DFT results

According to DFT (PBEsol), CdZn3S4 (space group P-4m2) has a second-order elastic constant C33 of 100.5 GPa, a second-order elastic constant C44 of 39.49 GPa, a ν_VRH of 0.328, a speed of sound (longitudinal, polycrystalline) of 5.050 km s⁻¹, an isotropic aggregate V_S of 2.555 km s⁻¹ and a Debye temperature from elastic constants of 311.7 K.
According to r2SCAN meta-GGA, BaZn3(BO3)2F2 (space group P-3) has an rms displacement of Ba along c at 298 K of 0.099 Å, a u_rms of Ba perpendicular to c at 298 K of 0.096 Å, an rms displacement of Zn along c at 298 K of 0.097 Å, a u_rms of Zn perpendicular to c at 298 K of 0.077 Å, an rms displacement of B along c at 298 K of 0.093 Å and a u_rms of B perpendicular to c at 298 K of 0.070 Å.
At the r2SCAN+rVV10 level, melt-quenched amorphous BN:H (59 at.% B, 14 at.% N and 27 at.% H, density 2.428 g/cm³) (remark: a learned potential made the glass; the glass is under strong stress; the alloy has partly unmixed) shows an isochoric specific heat capacity from harmonic phonons at 100 K of 0.147 J/g·K, an isochoric specific heat capacity from harmonic phonons at 150 K of 0.346 J/g·K, an isochoric specific heat capacity from harmonic phonons at 200 K of 0.580 J/g·K, an isochoric specific heat capacity from harmonic phonons at 250 K of 0.821 J/g·K, an isochoric specific heat capacity from harmonic phonons at 300 K of 1.05 J/g·K and an isochoric specific heat capacity from harmonic phonons at 400 K of 1.44 J/g·K.
At the r2SCAN+rVV10 level, melt-quenched amorphous Al–Si–P–O (18.2 at.% Al, 13.2 at.% Si, 4.3 at.% P and 64.3 at.% O) (remark: a learned potential made the glass) shows an electronic dielectric constant of 2.41 and a static dielectric constant ε_0 of 5.53.
At the r2SCAN meta-GGA level, cubic aluminium arsenide shows a temperature coefficient of the band gap at 300 K of -0.37 meV/K, a band gap ZPR of -74 meV, an E_g(300 K) − E_g(static lattice) of -148 meV, a ΔE_g (0 K → 300 K) of -74 meV and a mean optical dielectric constant of 8.20. Measurements on it find an electronic permittivity of 8.2 (zinc-blende).
At the r2SCAN+rVV10 level, AgGaTe2(110) covered by Be(0001) (remark: this method failed a lab check: work of separation) shows a work of separation W_sep of 0.861 J/m².
According to r2SCAN meta-GGA, Ca2Ni3PtSb4 (space group P-4m2) has a V_zz(Ca) of 0.27 ×10²¹ V/m², an EFG asymmetry parameter η at the Ca site of 0.83, a magnitude of the Ca quadrupole coupling constant of 0.271 MHz and a frequency of the uppermost Ca NQR line of 0.054 MHz.
At the r2SCAN meta-GGA level, NiPt2Zn (space group P4/mmm) shows a formation energy per atom of -0.34 eV atom⁻¹.
According to r2SCAN meta-GGA, Y2InSn (space group P4/mmm) has an Im ε_inter at ħω = 0.5 eV of 58, an Im ε_inter at ħω = 0.75 eV of 28, an Im ε_inter at ħω = 1 eV of 26, an Im ε_inter at ħω = 1.25 eV of 17, an Im ε_inter at ħω = 1.5 eV of 15 and an Im ε_inter at ħω = 2 eV of 18.
According to r2SCAN meta-GGA, SrRh2Ge2(001) (space group I4/mmm) has a work function φ of 1.61 eV.
According to r2SCAN meta-GGA, SrRhSn5 (space group P4/mmm) has an Im ε_inter at ħω = 0.5 eV of 73, an Im ε_inter at ħω = 0.75 eV of 69, an Im ε_inter at ħω = 1 eV of 58, an Im ε_inter at ħω = 1.25 eV of 41, an Im ε_inter at ħω = 1.5 eV of 34 and an Im ε_inter at ħω = 2 eV of 25.
At the r2SCAN meta-GGA level, Na3Tl3CoO8 (space group R-3m) shows a valence band effective density of states N_v at 300 K of 2.8e+20 cm^-3, a VB1–VB2 splitting in the spin channel of the VBM of 0.00 eV and a ΔE to VB top of opposite spin of 0.24 eV.